Computed values

With r2SCAN, against HSE06's band edges, we obtain for Tc on Sc's site in ScGaO3 (space group P63cm) a donor transition level below the conduction band minimum of 0.96 eV, an acceptor energy level E$_{A}$ measured from the top of the valence band of 4.85 eV and a min(E$_{T}$ − E$_{V}$, E$_{C}$ − E$_{T}$) for the deepest defect level of 1.66 eV.
With DFT-r2SCAN, we obtain for CaIn$_{2}$SnO$_{6}$ (space group R3) a B$_{0}$ of 158 GPa.
With r2SCAN with HSE06 band edges, we obtain for the Cl$_{O}$ defect in BaNb$_{2}$O$_{4}$ (space group Pbcm) (Wyckoff position 4d (0.48, 0.65, 0.25)) a N$_{unpaired}$ (q = +1) of 0.00, a N$_{unpaired}$ (q = 0) of 1 and a N$_{unpaired}$ (q = -1) of 0.00.
Calculations on LiNiSnO$_{4}$ (space group Imma) with r2SCAN+U yield a VB effective density of states at 300 K of 5.8e+19 cm⁻³, an E(VB) − E(VB−1) in the spin channel of the valence-band maximum of 0.00 eV and a separation of the valence-band edges of the two spin channels of 0.70 eV.
Calculations on C$_{12}$H$_{12}$Br$_{2}$CdN$_{2}$O$_{2}$ (space group P$\bar{1}$) with r2SCAN+rVV10 yield a second-order elastic constant C$_{44}$ of 24.8 GPa, a second-order elastic constant C$_{55}$ of 14.6 GPa, a second-order elastic constant C$_{66}$ of 9.1 GPa, a second-order elastic constant C$_{14}$ of -0.2 GPa, a second-order elastic constant C$_{15}$ of -2.5 GPa and a second-order elastic constant C$_{16}$ of -0.4 GPa.
Calculations on ZnBeO2 (space group I-42d) with Boltzmann equation in r2SCAN yield a r2SCAN BTE coherent share of κ$_{lat}$ at 300 K of 1.14 %, a κ$_{L}$ anisotropy (max/min) at 300 K from the r²SCAN phonon BTE of 1.20, a r2SCAN BTE phonon thermal conductivity κ$_{ph}$ in the direction of poorest heat conduction at 300 K of 23.46 W m⁻¹ K⁻¹, a r2SCAN Boltzmann-equation mean phonon linewidth relative to frequency at 300 K of 0.89 % and an average lattice thermal conductivity at 300 K (r2SCAN) of 26.6 W m⁻¹ K⁻¹.
With DFT-r2SCAN, we obtain for Li$_{2}$HoSbS$_{4}$ (space group P2/m) (remark: 4f levels left out) a formation energy relative to the convex hull of 30 meV/atom, a mass density of 4.38 g cm⁻³ and a formation energy with SOC of -1.423 eV atom⁻¹.
With DFT (LDA), we obtain for Pb$_{2}$CdS$_{2}$Se (space group P$\bar{3}$m1) (pressurized to 1 GPa) a calculated E$_{g}$ (direct) of 0.537 eV.
Calculations on Ag$_{2}$HgGeS$_{2}$Te$_{2}$ (space group Fmm2) with PET-OMat-S (machine-learned potential) yield a V/N of 28.5 Å3/atom.
Calculations on BaMn$_{2}$Al$_{9}$ (space group P6/mmm) with DFT-r2SCAN yield an interband ε$_{2}$ at 0.5 eV of 31, an interband ε$_{2}$ at 0.75 eV of 22, an interband ε$_{2}$ at 1 eV of 20, an interband ε$_{2}$ at 1.25 eV of 18, an interband ε$_{2}$ at 1.5 eV of 22 and an interband ε$_{2}$ at 2 eV of 27.
With DFT-PBEsol, we obtain for MgTi2Cu3 (space group P4/mmm) a magnetic moment of 0.20 μB per atom.
Calculations on GdCmV$_{2}$O$_{8}$ (space group I$\bar{4}$m2) with DFT-r2SCAN yield an electron band mass of 1.20 m_0.
Calculations on WAs2 (space group Pa-3) with LAK (remark: doubtful: it includes the strain energy of another functional's geometry) yield an E − E(C2/m) of 653.1 meV/atom.
With DFT-PBEsol, we obtain for CuZnTe$_{2}$ (space group P3m1) a V/N of 26.0 Å3/atom.
With DFT-r2SCAN, we obtain for NdYbS3 (space group Cmcm) (at 300 K) a lattice component of thermal conductivity (κ$_{l}$) of 2.6 W m⁻¹ K⁻¹, an isotopically pure lattice thermal conductivity of 2.7 W m⁻¹ K⁻¹, a lattice thermal conductivity at a crystallite size of 100 nm of 1.9 W m⁻¹ K⁻¹, a phononic thermal diffusivity of 1.6 mm²/s, a volumetric heat capacity at constant volume of 1.66 MJ/(m³ K) and a heat-capacity-weighted anharmonic phonon linewidth as a percentage of frequency of 1.9.
Calculations on SrAu5 (space group P6/mmm) with DFT-r2SCAN yield a Fermi-level DOS including spin-orbit effects of 0.35 per eV per atom.
Calculations on InAl4N2As3 (space group I-4m2) with DFT-PBEsol yield a V/N of 17.6 Å3/atom.
With DFT-r2SCAN, we obtain for YCu$_{8}$Al$_{4}$ (space group I4/mmm) a V/N of 13.9 Å3/atom.
Calculations on Mo$_{2}$NiRh (space group Pmmn) with DFT-r2SCAN yield a n(Mo 4d) per atom summed over filled states of 5.2, a molybdenum 4d band centre (filled states only, Fermi level at zero) of -2.72 eV, a n(Ni 3d) per atom summed over filled states of 8.7, a nickel 3d band centre (filled states only, Fermi level at zero) of -2.20 eV, a n(Rh 4d) per atom summed over filled states of 8.1 and a rhodium 4d band centre (filled states only, Fermi level at zero) of -3.42 eV.
Calculations on Ge3Si (space group R-3m) with DFT-r2SCAN yield a formation energy from the elements of 0.01 eV atom⁻¹.
With MS-B86bl, we obtain for TaTi$_{2}$N$_{3}$ (space group R32) a formation energy from the elements of -1.19 eV atom⁻¹.
With DFT-r2SCAN, we obtain for ScNiPtSn (space group F-43m) an interband ε$_{2}$ at 3 eV of 11 and an interband ε$_{2}$ at 5 eV of 11.
Calculations on the O$_{S}$ defect in Na$_{2}$Ba$_{2}$UO$_{2}$S$_{4}$ (space group P$\bar{1}$) (crystallographic site 2i, (x, y, z) = (0.1, 0.2, 0.62)) with r2SCAN with HSE06 band edges yield a zero-phonon line energy E$_{ZPL}$ for capture of an electron by the defect with charge +1 of 2.05 eV, a Franck–Condon relaxation energy on electron trapping by the +1 charge state of 0.71 eV, a mean phonon energy of the q → q − 1 electron-capture transition with q = +1 of 29 meV, a lower bound on the HR factor for electron capture at charge +1 of 24.2, a classical NMP barrier (e⁻ capture, initial charge state +1) of 0.63 eV and an E$_{em}$ (radiative e⁻ capture, initial charge +1) of 1.34 eV.
Calculations on Sc$_{2}$W$_{2}$C$_{3}$ (space group C2/m) with DFT-r2SCAN yield a worst-axis ρ$_{0λ}$ of 35.7 ×10⁻¹⁶ Ω m².
Calculations on LiCe$_{2}$AlV$_{4}$O$_{16}$ (space group C2/m) with DFT-HSE06 yield a magnetic moment of 0.00 μB per atom.
Calculations on RhCuGa$_{2}$ (space group I$\bar{4}$m2) with DFT-r2SCAN yield a d$_{NN}$(Cu–Ga) of 2.56 Å and a d$_{NN}$(Rh–Ga) of 2.56 Å.
Calculations on Se on As's site in As2Se3 (space group Pnma) (site 4c at 0.37 0.25 0.96, in the growth that favours it most) with r2SCAN+rVV10 with HSE06 band edges (remark: The perfect crystal gains by a distortion that a defect or a carrier set off in another calculation, so it is probably unstable at 0 K, and these numbers are for the undistorted form) yield a formation energy (E$_{F}$ = E$_{g}$/2) of 0.96 eV.
With HSE06 + SOC, we obtain for the interface of Zn$_{0.125}$Mg$_{0.875}$S$_{0.875}$Te$_{0.125}$ with In$_{0.4375}$Al$_{0.5625}$As$_{0.1875}$P$_{0.8125}$ on Ge(110) a valence-band offset (Zn$_{0.125}$Mg$_{0.875}$S$_{0.875}$Te$_{0.125}$ minus In$_{0.4375}$Al$_{0.5625}$As$_{0.1875}$P$_{0.8125}$) of -1.015 eV, a calculated bandgap of Zn$_{0.125}$Mg$_{0.875}$S$_{0.875}$Te$_{0.125}$ of 3.305 eV and a calculated bandgap of In$_{0.4375}$Al$_{0.5625}$As$_{0.1875}$P$_{0.8125}$ of 2.050 eV.
Calculations on Sn$_{5}$Te$_{7}$ (space group P$\bar{3}$m1) with r2SCAN+rVV10 yield an interband ε$_{2}$ at 3 eV of 23 and an interband ε$_{2}$ at 5 eV of 4.7.
Calculations on LaCo5Si3 (space group Cmcm) with DFT-r2SCAN yield an avg. Bader vol. (La) of 20.5 Å³, an avg. Bader vol. (Co) of 12.8 Å³ and an avg. Bader vol. (Si) of 13.9 Å³.
Calculations on the C$_{i}$ defect in a-Al$_{2}$SiO$_{5}$ with DFT-HSE06 (remark: this method missed its lab check; a learned potential made the glass; HSE06 spreads holes too much in silica) yield a site-to-site standard deviation of the vertical transition level (+2 → +1) relative to the valence band maximum of 0.34 eV, a site-to-site standard deviation of the vertical transition level (+1 → +2) relative to the valence band maximum of 1.16 eV, a site-to-site standard deviation of the vertical transition level (+1 → 0) relative to the valence band maximum of 1.35 eV, a site-to-site standard deviation of the vertical transition level (0 → +1) relative to the valence band maximum of 0.60 eV, a site-to-site standard deviation of the vertical transition level (-1 → 0) relative to the valence band maximum of 0.62 eV and a site-to-site standard deviation of the vertical transition level (-2 → -1) relative to the valence band maximum of 0.57 eV.
With DFT-r2SCAN, we obtain for Gd$_{2}$CI (space group P6$_{3}$/mmc) a 5d-projected local density of states at the Fermi level per eV per gadolinium atom of 0.46, a 4f-projected local density of states at the Fermi level per eV per gadolinium atom of 0.012, a 2p-projected local density of states at the Fermi level per eV per carbon atom of 0.026 and a 5p-projected local density of states at the Fermi level per eV per iodine atom of 0.012.